Simulation summary

YbZrO3 in Pnma; DFT-r2SCAN; cell volume (Z = 4) 257.4 Å³
Fe2Ta in Fd-3m; EAM (force field); unit cell volume 312.7 Å³; number of atoms in the cell 24
BeCuTe2 in I-42d; optB86b-vdW; cell volume V (16 atoms) 379.7 Å³
Au2NiZn in P4/mmm; DFT-PBEsol; volume of the conventional unit cell (4 atoms) 57.37 Å³